When the Mössbauer hyperfine parameters of 155Gd in FrGdS2 (space group R-3m) is calculated with r2SCAN+rVV10, the isomer shift δ at the Gd site referred to a source embedded in SmPd3 is 0.52 mm/s, the eQV_zz(Gd) is 2.59 mm/s, the electric field gradient V_zz at Gd is 5.89 ×10²¹ V/m² and the (V_xx − V_yy)/V_zz at the Gd site is 0.01.
When the Mössbauer hyperfine parameters of 155Gd in Al5Gd3O12 garnet is calculated with DFT (r2SCAN), the isomer shift δ at the Gd site referred to a source embedded in SmPd3 is 0.53 mm/s, the eQV_zz(Gd) is -6.97 mm/s, the electric field gradient V_zz at Gd is -15.8 ×10²¹ V/m² and the (V_xx − V_yy)/V_zz at the Gd site is 0.28.
We ran DFT (r2SCAN) on the 155Gd Mössbauer spectrum of Gd(IO3)3 (space group P21/c) and found that its isomer shift δ at the Gd site referred to a source embedded in SmPd3 is 0.60 mm/s, its eQV_zz(Gd) is -4.33 mm/s, its electric field gradient V_zz at Gd is -9.83 ×10²¹ V/m² and its (V_xx − V_yy)/V_zz at the Gd site is 0.93.
When the Mössbauer hyperfine parameters of 155Gd in GdSiTc (space group P4/nmm) is calculated with DFT (r2SCAN), the isomer shift δ at the Gd site referred to a source embedded in SmPd3 is 0.32 mm/s, the eQV_zz(Gd) is -3.01 mm/s, the electric field gradient V_zz at Gd is -6.84 ×10²¹ V/m² and the (V_xx − V_yy)/V_zz at the Gd site is 0.00.
When the Mössbauer hyperfine parameters of 155Gd in perovskite GdInO3 is calculated with DFT (r2SCAN), the isomer shift δ at the Gd site referred to a source embedded in SmPd3 is 0.52 mm/s, the eQV_zz(Gd) is -8.91 mm/s, the electric field gradient V_zz at Gd is -20.2 ×10²¹ V/m² and the (V_xx − V_yy)/V_zz at the Gd site is 0.70.
We ran DFT (r2SCAN) on the 155Gd Mössbauer spectrum of Gd2CuPo2O6(SO4)2 (space group P-1) and found that its isomer shift δ at the Gd site referred to a source embedded in SmPd3 is 0.58 mm/s, its eQV_zz(Gd) is -3.08 mm/s, its electric field gradient V_zz at Gd is -7.00 ×10²¹ V/m² and its (V_xx − V_yy)/V_zz at the Gd site is 0.67.
We ran DFT (r2SCAN) on the Mössbauer hyperfine parameters of 155Gd in F8GdLiU (space group I-4) and found that its isomer shift δ at the Gd site referred to a source embedded in SmPd3 is 0.61 mm/s, its eQV_zz(Gd) is -0.77 mm/s, its electric field gradient V_zz at Gd is -1.76 ×10²¹ V/m² and its (V_xx − V_yy)/V_zz at the Gd site is 0.14.
When the 155Gd Mössbauer spectrum of GdNi4As2 (space group P42/mnm) is calculated with DFT (r2SCAN), the isomer shift δ at the Gd site referred to a source embedded in SmPd3 is 0.55 mm/s, the eQV_zz(Gd) is -2.33 mm/s, the electric field gradient V_zz at Gd is -5.30 ×10²¹ V/m² and the (V_xx − V_yy)/V_zz at the Gd site is 0.42.